With r²SCAN+U, we obtain for CeMn(AsO4)2 in I-4m2 an energy separation to the next conduction band of the same spin of 0.00 eV, an effective mass (holes) of 8.6 m_0, a density-of-states mass md* for holes of 7.5 m_0, a 300 K effective density of valence-band states NV of 5.1e+20 cm^-3 and a spacing between the uppermost valence band and the next one of like spin of 0.24 eV.